Calculated properties

Calculations on double perovskite Ba2ScNbO6 (space group Fm-3m) with PBE yield a magnetic moment per formula unit of 0.00 μB.
With r²SCAN, we obtain for Cu2IrO4 (space group P-1) a total magnetic moment of 1.00 μB per formula unit.
Calculations on SbSeY2 (space group R-3m) with r²SCAN yield a total spin moment of 0.00 μB/formula unit.
With r²SCAN, we obtain for Cu3Fe4O12Th (space group Im-3) a total spin moment per formula unit of 14.97 μB.
With r²SCAN, we obtain for AgCoSbSn (space group Pmn2_1) (remark: another spin order may be lower) a total magnetic moment of 1.00 μB/formula unit.
With r²SCAN, we obtain for K2Mn5O10 (space group C2/m) a net moment of 0.00 μB/formula unit.
With PBEsol, we obtain for CuFe2Ni2Pt3 (space group Pmmm) (remark: not the ground state) a total magnetic moment per formula unit of 8.49 μB.
Calculations on iron(II) chromate (space group Cmmm) with r2SCAN+U yield a total magnetic moment of 0.00 μB/formula unit.
With r2SCAN+rVV10, we obtain for ErHgIn2 (space group P4/mmm) (remark: 4f moments left out) a magnetic moment per formula unit of 0.00 μB.
With r²SCAN, we obtain for O8Pb2Te3 (space group Cmcm) a net magnetic moment of 0.00 μB per formula unit.
With HSEsol, we obtain for Cd3MgP8Si4 (space group Cc) a total spin moment per formula unit of 0.00 μB.
With r²SCAN, we obtain for CoMoPt2 (space group P4/mmm) (remark: the magnetic order is undecided) a total magnetic moment of 0.50 μB/formula unit.
Calculations on Mn2Fe2Hg9 (space group I-43m) with PBE (remark: another spin order may be lower) yield a magnetic moment per formula unit of 11.89 μB.
Calculations on Co2Ge2Th (space group I4/mmm) with r²SCAN yield a net magnetisation per formula unit of 1.77 μB.
Calculations on CSrTi (space group Cmme) with r²SCAN (remark: the magnetic order is undecided) yield a total spin moment of 0.20 μB per formula unit.
With r²SCAN, we obtain for Au4GdY3 (space group Pm) a total spin moment of 0.00 μB per formula unit.
With r²SCAN, we obtain for Ca7O18Sb2Zr3 (space group P3) a net magnetisation per formula unit of 0.00 μB.
With r2SCAN+rVV10, we obtain for Cd7Te10Tl2 (space group C2) a net moment per formula unit of 0.00 μB.
Calculations on Fe2Ni2PdPt3 (space group Pmm2) with PBE (remark: another spin order may be lower) yield a total magnetic moment of 9.20 μB per formula unit.
Calculations on CuGaSe4Zn2 (space group P-42m) with r2SCANh yield a magnetic moment per formula unit of 0.00 μB.
Calculations on Al2V (space group I4/mmm) with PBE (remark: not the ground state) yield a net moment of 0.66 μB/formula unit.
With r2SCAN+rVV10, we obtain for Co3Fe2Ni4 (space group C2/m) a net magnetic moment of 13.91 μB per formula unit.
Calculations on K4ZnAs2 (space group R-3m) with r2SCAN+rVV10 yield a magnetic moment per formula unit of 0.00 μB.
With r²SCAN, we obtain for AgCo4Ir (space group P4/mmm) (remark: another spin order may be lower) a total moment μ_tot of 8.22 μB per formula unit.
With r2SCAN+U+rVV10, we obtain for antifluorite rubidium oxide a net magnetisation per formula unit of 0.00 μB.
With HSE06, we obtain for Ag2NiGa2Te5 (space group C2) a total magnetic moment of 0.00 μB per formula unit.
Calculations on ZnMnCr4S8 (space group F-43m) with r²SCAN yield a net moment of 7.0 μB/formula unit.
With r2SCAN+rVV10, we obtain for B12BeN2 (space group R-3m) a magnetic moment per formula unit of 0.00 μB.
Calculations on CsK2CrO3 (space group Cmcm) with PBE+U yield a magnetic moment of 0.00 μB per formula unit.
Calculations on Te2Tl2Zn (space group I-42d) with r2SCAN+rVV10 yield a total moment μ_tot of 0.00 μB per formula unit.
Calculations on Cs2F6LiTl (space group Fm-3m) with HSEsol yield a magnetic moment per formula unit of 0.00 μB.
With r²SCAN, we obtain for Ag6Zn2Si (space group Imm2) a total magnetic moment of 0.00 μB per formula unit.